Calculated properties

| compound | space group | case | functional | remark | result | lab value |
|---|---|---|---|---|---|---|
| interface between MoIr and InGaAs2(001) | - | - | r2SCAN with HSE06 band edges | this method failed its lab check | n-type Schottky barrier height -0.03 eV; p-type Schottky barrier height 0.55 eV | - |
| Sb4Se3 | R-3m | - | r2SCAN + SOC | The undoped crystal's own electrons and holes change the coefficient by 10 μV/K or more up to 10¹⁹ per cm³ at 300 K, up to 10²⁰ at 600 K and up to 10²⁰ at 900 K, and the second set's often at heavier doping and lower temperature too. Those values, of which some even have their sign reversed, hang on the gap, and on giving electrons and holes the same relaxation time. r2SCAN usually makes a gap too narrow. HSE06 gives these bands a gap of 0.04 eV | intrinsic electrical conductivity in the a direction divided by the relaxation time at 300 K 1.9 ×10¹⁸ per Ω m s; intrinsic electrical conductivity in the a direction divided by the relaxation time at 600 K 7.8 ×10¹⁸ per Ω m s; intrinsic electrical conductivity in the a direction divided by the relaxation time at 900 K 16 ×10¹⁸ per Ω m s; undoped conductivity σ along lattice vector c divided by scattering time τ at 300 K 1.1 ×10¹⁸ per Ω m s; undoped conductivity σ along lattice vector c divided by scattering time τ at 600 K 4.7 ×10¹⁸ per Ω m s; undoped conductivity σ along lattice vector c divided by scattering time τ at 900 K 10 ×10¹⁸ per Ω m s | - |
| LaPtZnAl2 | I4mm, #107 | - | r2SCAN+D3(BJ)-ATM | - | electronic density of states near the Fermi level (within about 0.2 eV) 0.513 states/eV per atom | - |
| CsAgInF6 | Imma, #74 | - | DFT (r2SCAN) | - | electron mass parallel to the a-axis 0.91 m_0; b-axis electron effective mass 34 m_0 | - |
| FeAsO4 | P6422 | - | r2SCAN+U | - | effective mass of conduction electrons within the a–b plane 47 m_0 | - |
| MgNi3F8 | R-3m | sheet, 1 layer | r2SCAN+rVV10 | - | magnetic moment per atom 0.5 Bohr magnetons per atom | - |
| Ru4AlGe3 | P4/mmm, #123 | - | DFT (r2SCAN) | - | average Bader volume of Ru 16.7 Å³; average Bader volume of Al 5.2 Å³; average Bader volume of Ge 11.9 Å³ | - |
| Cu2MnBr4 | I-42m, #121 | - | r2SCAN+U+rVV10 | - | effective density of states at the valence band edge at 300 K 7.8e+19 per cm³; spacing between the uppermost valence band and the next one of like spin 0.00 eV; separation of the valence-band edges of the two spin channels 0.16 eV | - |
| W2Si | P-3m1, #164 | - | DFT (PBEsol) | - | electronic density of states near the Fermi level (within about 0.2 eV) 0.653 states/eV per atom; Fermi velocity averaged over the Fermi surface 6.247 10⁵ m/s; ħω_p (directional average) 7.423 eV; Drude plasma frequency for light polarized in the basal plane 6.991 eV; unscreened plasma frequency along c 8.220 eV; (ρλ)_avg over directions 6.384 10⁻¹⁶ Ω m² | - |
| ZnInGaO4 | R3m, #160 | lithium interstitial defect | hybrid DFT (HSE06) | - | (+1/0) charge transition level above the VBM 3.01 eV; (+1/0) charge transition level below the CBM 0.03 eV | - |
| Se59As16Ge14Si11 glass | - | - | r2SCAN+D3 | a learned potential made the glass | formation energy -0.197 eV/atom | - |
| Ga4Sb3As | I-42m | interstitial H | r2SCAN+rVV10 with HSE06 band edges | - | zero-phonon line energy E_ZPL for capture of an electron by the defect with charge 0 0.70 eV; lattice relaxation energy for electron capture by the 0 charge state 1.18 eV | - |
| YPd2Al | P6_3/mmc, #194 | - | DFT (r2SCAN) | - | cell volume per atom 19 Å³ per atom | - |
| 4H-SiC | - | chlorine substitutional on carbon, 2b position, (x, y, z) = (1/3, 2/3, 0.44), growth chemical potentials giving the defect its lowest E_form | r2SCAN with HSE06 band edges | - | defect formation enthalpy with the Fermi energy at midgap 6.04 eV | - |
| K8Ti9Te18 | Cm | - | r2SCAN+rVV10 | the magnetic order is undecided | site magnetic moment (max.) 0.92 μB; magnetization 0.09 T; spin polarization ratio at the Fermi energy (absolute value) 100 %; energy of the lowest non-ferromagnetic order relative to the ferromagnetic state 0.0 meV per magnetic atom | - |
| TaNbCo2SiGe | I-4 | - | PET-OMat-S (machine-learned potential) | - | VRH shear modulus G 94.84 GPa; VRH-averaged elastic modulus E 244.4 GPa; highest phonon frequency at q = 0 for the cell used in the calculation 344.9 1/cm; ΔH_mix relative to TaNbCo2Si2 (P-4m2) and TaNbCo2Ge2 (P-4m2) 0.030 meV atom⁻¹; Hill-averaged Poisson ratio 0.288; longitudinal wave velocity of the polycrystalline aggregate 5.971 km s⁻¹ | - |
| ordered Ga0.25Al0.75Sb | P-43m, #215 | Sb 3d5/2 core electrons | hybrid DFT (HSE06) | - | core-electron binding energy (CEBE) measured from the VB top 524.66 eV | - |
| Mn3Ir4Ga | Pmmm | - | DFT (r2SCAN) | - | elastic stiffness C11 335 GPa; elastic stiffness C12 188 GPa; elastic stiffness C13 188 GPa; elastic stiffness C22 394 GPa; elastic stiffness C23 117 GPa; elastic stiffness C33 391 GPa | - |
| Ti3MnRh4 | P4/mmm, #123 | - | DFT (r2SCAN) | - | normalized volume derivative of the magnetic moment, (V/M)(dM/dV) 0.37; K 196 GPa | - |
| Ba2Ho(BO3)2Cl | P2_1/m, #11 | - | DFT (r2SCAN) | - | dimensionless Fröhlich coupling strength for electrons 4.28; conduction-band polaron binding energy 196 meV; e⁻ polaron eff. mass 3.0 m_0; hole Fröhlich coupling constant 7.96; average longitudinal optical (LO) phonon energy 43 meV | - |
| ZrTa2Mo | Immm, #71 | - | DFT (r2SCAN) | - | D(E_F) 0.96 per eV per atom | - |
| Ba3SrMg8 | P3m1 | - | DFT (r2SCAN) | - | G 14.7 GPa; Young's modulus E 36.4 GPa; ν 0.24; D_calc 2.88 g/cm3; K 23.5 GPa; Ranganathan–Ostoja-Starzewski anisotropy index 0.16 | - |
| AgPtF6 | P-1 | - | DFT (r2SCAN) | - | magnetic moment per atom 0.1 Bohr magnetons per atom | - |
| BiFeO3 | Cc | (010) surface | r2SCAN+U | - | surface energy per unit area 0.7 J/m^2 | - |
| La6FeRh2 | P2_1/c, #14 | - | DFT (r2SCAN) | - | (ρλ)_max (worst transport axis) 37.5 ×10⁻¹⁶ Ω m² | - |
| rhombohedral LaAlO3 | - | lithium hopping between interstitial positions, +1 charge state | DFT (r2SCAN) | - | barrier to long-range migration in three dimensions 0.66 eV | - |
| SrAg2GaS4 | I-42m | - | DFT (r2SCAN) | - | hyperbolic window width 0.00 eV; average imaginary part of the interband relative permittivity (800–2500 nm) 5.2 | - |
| MnPt2Zn2 | Cmmm, #65 | - | DFT (r2SCAN) | - | Mn 3d partial density of states at the Fermi level per eV per Mn atom 0.31; Pt 5d partial density of states at the Fermi level per eV per Pt atom 0.18; Zn 3d partial density of states at the Fermi level per eV per Zn atom 0.006 | - |
| BiTaO4 | P2/c, #13 | - | DFT (r2SCAN) | - | length of lattice vector a 5.281 Å; b 5.662 Å; c 5.404 Å; D_calc 9.390 g/cm3; average nearest-neighbor distance 2.011 Å; conventional unit-cell parameter β 96.58 degrees | BiTaO4 (phase not stated): density 9.149 g/cm³ (from XRD lattice parameters) |
| VGaCo2 | P4/mmm, #123 | - | DFT-LDA | without LO-TO splitting | ω_max(Γ) 296 1/cm | - |
| Li2Ba5W3O15 | P6_3mc, #186 | - | DFT (r2SCAN) | with most of the surface rearranged | weighted surface energy of the Wulff shape 0.64 J/m^2; largest {hkl} Wulff area fraction 38 %; Wulff shape flatness 1.095; equilibrium morphology sphericity 0.86; 5 nm particle formation energy -2.779 eV/atom | - |
| Amm2 BaTiO3(010) on Fm-3m LuN(100) | - | - | r2SCAN+rVV10 with HSE06 band edges | - | hole barrier from the film into the substrate -3.30 eV; electron barrier from the substrate into the film -0.85 eV | - |